DFT results

When the point defect V(Sb)^0 in orthorhombic antimony selenide (under antimony-rich conditions) is calculated with r²SCAN+rVV10, the formation energy is 2.21 eV.

We ran revTPSS on a neutral Li interstitial in Ga3AsSb2 [Pmm2] (24-atom cell, from the pure elements) (remark: doubtful: it includes the strain energy of another functional's geometry) and found that its formation energy is -0.28 eV.

We ran r²SCAN on the point defect V(S)^0 in RbScS2 [P6_3/mmc, hexagonal] (under sulfur-rich conditions) and found that its formation energy is 4.73 eV.

When the point defect Cd(La)^0 in LaPdCd [P31m, trigonal] (27-atom cell, chemical potentials of the pure elements) is calculated with optPBE-vdW (remark: doubtful: it includes the strain energy of another functional's geometry), the formation energy is 1.42 eV.

We ran BEEF-vdW on a neutral Sb interstitial in In5GaAs2Sb4 [Pm] (24-atom cell, from the pure elements) (remark: doubtful: it includes the strain energy of another functional's geometry) and found that its formation energy is 1.97 eV.

We ran r²SCAN on the point defect V(Al)^0 in strontium lithium nitridoaluminate [P-1, triclinic] (under aluminum-rich conditions) and found that its formation energy is 8.21 eV.

When the point defect O(i)^0 in ordered ScHf0.5Zr2Ti0.5 [P4/mmm, tetragonal] (32-atom cell, chemical potentials of the pure elements) is calculated with HSE06 (remark: doubtful: it includes the strain energy of another functional's geometry), the formation energy is -6.13 eV.

When the point defect V(Mg)^0 in Mg5MnRh6 [Cmmm, orthorhombic] (under Mg-rich growth conditions, 2a site at x = 0, y = 0, z = 0) is calculated with r²SCAN (remark: ends as Rh on Mg's site beside a vacancy of Rh), the formation energy is 2.64 eV.